Calculated properties

crystal, space group, system, method, remark, thermopower at 300 K for a doping level of 1e+18 cm⁻³ [μV K⁻¹], thermopower at 300 K for a doping level of 1e+19 cm⁻³ [μV K⁻¹], thermopower at 300 K for a doping level of 1e+20 cm⁻³ [μV K⁻¹], thermopower at 300 K for a doping level of 1e+21 cm⁻³ [μV K⁻¹]
Cu2GeS2Te2Zn, C2, hole carriers, r2SCAN with spin–orbit coupling, "The undoped crystal's own electrons and holes change the coefficient by 10 μV/K or more up to 10¹⁹ per cm³ at 600 K and up to 10²⁰ at 900 K, and the second set's often at heavier doping and lower temperature too. Those values, of which some even have their sign reversed, hang on the gap, and on giving electrons and holes the same relaxation time. r2SCAN usually makes a gap too narrow. HSE06 gives these bands a gap of 0.93 eV", 507, 316, 152, 66